1. tetragonal Y<sub>2</sub>Mo<sub>3</sub>O<sub>12</sub> [P-42<sub>1</sub>m, #113], Y self-interstitial (Y<sub>i</sub>), growth conditions most conducive to defect formation: r2SCAN with HSE06 band edges formation energy with Fermi level at valence band top (charge +3) -7.31 eV, formation energy with Fermi level at valence band top (charge +2) -3.75 eV, formation energy with Fermi level at valence band top (charge +1) 0.54 eV, formation energy with Fermi level at valence band top (charge 0) 4.88 eV
2. Sr2TiO3F2 [P4/nmm], S on F's site, site 2c at 0.25 0.25 0.56, in the growth that favours it most: r2SCAN with HSE06 band edges (remark: further charges may be stable) formation energy with Fermi level at valence band top (charge -1) 2.66 eV
3. YSbSe4 [Pmn21]: HSE06+D3 volume 25.5 Å³/atom
4. vanadium diselenide/ML bismuth oxyiodide contact: r2SCAN+rVV10 with HSE06 band edges (remark: this method failed a lab check: a barrier's change between two contacts, against spectra) hole barrier 1.69 eV
5. monoclinic Na<sub>2</sub>UO<sub>4</sub> [P2/m, #10]: r2SCAN+rVV10 formation energy -2.78 eV/atom [expt.: Na2UO4 (β): formation enthalpy = -1884.6 kJ/mol (298.15 K, solution calorimetry)]
6. dolomite-type CaSn(BO<sub>3</sub>)<sub>2</sub>: GW (G0W0 from r2SCAN) calculated least direct gap 7.38 eV, quasiparticle weight at valence top 0.79, quasiparticle weight at conduction bottom 0.85, calculated band gap with spin-orbit coupling 7.03 eV, calculated least direct gap with spin-orbit coupling 7.37 eV
7. body-centered tetragonal indium(101)/B2 TiTc(111): r2SCAN+rVV10 work of separation 3.21 J/m², shortest distance across 2.79 Å, contact potential -0.276 eV
8. tetragonal HfTiGe<sub>2</sub>O<sub>8</sub> [I-4, #82], +1.6% isotropic strain within the (001) plane: r2SCAN meta-GGA (remark: doubtful: two programs disagree under PBEsol) extinction coefficient at 193 nm 1.211
9. trigonal Ga<sub>3</sub>In<sub>3</sub>As<sub>4</sub>Sb<sub>2</sub> [P3m1, #156]: r2SCAN meta-GGA formation energy -0.28 eV/atom
10. monoclinic Pb<sub>2</sub>P<sub>2</sub>Se<sub>6</sub> [P2<sub>1</sub>/c, #14], (1 0 0) slab: r2SCAN+rVV10 surface energy 0.29 J/m2
11. monoclinic C<sub>8</sub>H<sub>5</sub>CrNO<sub>3</sub> [P2<sub>1</sub>/c, #14]: r2SCAN+rVV10 energy above hull 422 meV/atom, cohesive energy 5.29 eV/atom, density 1.84 g/cm³
12. orthorhombic CaLa<sub>3</sub>O<sub>4</sub>Se<sub>3</sub> [Amm2, #38], (1 0 0) slab, terminated by half a plane of LaOSe, with LaO beneath: r2SCAN meta-GGA surface energy 0.68 J/m2
13. tetragonal RuCuZn [P4/nmm, #129]: r2SCAN meta-GGA quadrupole coupling size (Zn) 1.91 MHz, highest NQR line (Zn) 0.572 MHz
14. triclinic LiCdBO<sub>3</sub> [P-1, #2], temp. 300 K: r2SCAN meta-GGA cubic forces at classical thermal displacements percent of harmonic 16, four phonon percent of heat carrying phonons scattering 12, tunnelling percent of conductivity 4
15. trigonal TiTaC [P3m1, #156]: r2SCAN meta-GGA reflectance (450 nm) 45 %, reflectance (550 nm) 48 %, reflectance (633 nm) 48 %, reflectance (650 nm) 48 %
16. orthorhombic Cs<sub>2</sub>AlH<sub>3</sub>F<sub>2</sub> [Amm2, #38]: HSE06 hybrid DFT bulk modulus 23 GPa